DFT results

When GeO (space group P212121) is calculated with HSE06, the total spin moment is 0.00 μB/formula unit.
When BaCaZr2O6 (space group Pmn21) is calculated with r2SCAN, the total spin moment is 0.00 μB/formula unit.
We ran r2SCAN+rVV10 on monoclinic Cs7AsTe2 (space group No. 10) and found that its total spin moment is 0.00 μB/formula unit.
When Li3NiCoMnO6 (space group C2) is calculated with LAK, the total spin moment is 1.00 μB/formula unit.
We ran r2SCAN+rVV10 on trigonal Na2PbS2 (space group No. 164) and found that its total spin moment is 0.00 μB/formula unit.
We ran r2SCAN+rVV10 on trigonal (H3O)2TiF6 (space group No. 150) and found that its total spin moment is 0.00 μB/formula unit.
We ran r2SCAN on rhombohedral Hf3ZrN4 (space group No. 166) and found that its total spin moment is 0.00 μB/formula unit.
We ran r2SCAN+rVV10 on ZnIn2SnP4 (space group I-42m) and found that its total spin moment is 0.00 μB/formula unit.